According to r²SCAN, Co$_2$MnAl (P4/mmm, no. 123) has an interband ε2 (3 eV) of 25 and an interband ε2 (5 eV) of 7.5. According to r²SCAN, perovskite-type YRh3B (Pm-3m) has a rms displacement along one axis at 0 K (Y) of 0.037 Å, a rms displacement along one axis at 0 K (Rh) of 0.035 Å and a rms displacement along one axis at 0 K (B) of 0.057 Å.